Calculated properties

Formula, Space group, Case, Functional, Remark, Result
BiNi2InO6, R3, -, DFT-r2SCAN, -, density 7.78 g/cm3; E_hull (compound itself excluded from the hull) 50 meV per atom; crystal binding energy relative to isolated atoms 4.37 eV per atom; DOS(E_F) 0.02 per eV per atom
beta-Li3PO4, -, "Cl_O defect, site multiplicity 4, Wyckoff letter b, coordinates 0.21, 0.69, 0.4", DFT-HSE06, further charges may be stable, ε(−1/+1) − E_v 5.35 eV; E_c − ε(−1/+1) 2.66 eV